Simulation summary

ordered PbS₀.₄Se₀.₂Te₀.₄ (I4mm), biaxial ε_∥ = +0.8%, (110) plane by r2SCAN → (110) out-of-plane strain -0.195 %